Computed values

1. Ra2PuSnO6 (space group Fm-3m): r2SCAN magnetic moment 0.00 μB per atom
2. C3Cr2Ti2 (001) (space group C2/m), 9.6 Å slab: r2SCAN (remark: doubtful: the cells may be in different spin or electronic states, so their differences needn't come from the stated change) magnetic moment 0.28 μB per atom
3. D022-ordered CrNi3: LDA magnetic moment 0.00 μB per atom
4. AmO2 (space group Fm-3m), under biaxial strain of +0.75% in the (001) plane: PBEsol+SOC magnetic moment 1.55 μB per atom